Simulation summary

At the r2SCAN+rVV10 with HSE06 band edges level, a copper antisite on the strontium site in SrCuSb in #194 (in the growth that favours it most) shows a defect formation energy at mid-gap of 1.06 eV.

At the r2SCAN with HSE06 band edges level, O vacancy in Sr4Bi2O9 in P21/c (site 4e at 0.09 0.21 0.55, in equilibrium with the phases into which the crystal would decompose) shows a defect formation energy at mid-gap of -0.16 eV.